Computed values

At the PBEsol level, monoclinic Ta5Sc (C2/m) shows a density of electronic states g(E) within roughly 0.2 eV on either side of the Fermi level of 1.359 states/eV per atom, a polycrystalline shear modulus in the Voigt-Reuss-Hill approximation of 55.98 GPa, an E_Hill of 150.2 GPa, a VRH Poisson's ratio of 0.342, a longitudinal acoustic velocity (polycrystalline average) of 4.034 km s⁻¹ and a transverse acoustic velocity vT in polycrystalline form of 1.977 km s⁻¹.
According to r²SCAN, trigonal Sn7Zr10 (P-31m) has a V/N of 22.7 Å^3/atom.
According to r²SCAN, monoclinic NaRuO5As (C2/c) has an E_above_hull of 0.0 meV/atom, a crystal binding energy relative to isolated atoms of 4.53 eV atom⁻¹ and a density of 4.85 g cm⁻³.
At the r²SCAN level, tetragonal SnGa5Zn (P4/mmm) shows a plasma frequency ωp of 8.89 eV, an RMS Fermi velocity of 13.0 ×10⁵ m/s, an electrical resistivity times electron MFP of 8.50 ×10⁻¹⁶ Ω m², an ωp,min of 8.66 eV, a maximum plasma frequency of 9.00 eV and a product of bulk resistivity and mean free path (ρ0λ) along the optimal axis of 8.25 ×10⁻¹⁶ Ω m².